DFT results

According to r²SCAN + spin-orbit coupling, Cs3AgMg2Br8 (space group P-3m1) has a spin splitting of the valence band of 0.00 meV, a valence-band spin-splitting coefficient α of 0.00 eV Å, a spin splitting of the conduction band of 0.00 meV and a spin-splitting coefficient α for conduction electrons of 0.00 eV Å.

According to r²SCAN + spin-orbit coupling, electrons in InAl2N3 (space group Cc) has a Seebeck coefficient (1e+18 cm⁻³ doping, 600 K) of -407 μV/K, a Seebeck coefficient (1e+19 cm⁻³ doping, 600 K) of -217 μV/K and a Seebeck coefficient (1e+20 cm⁻³ doping, 600 K) of -74 μV/K.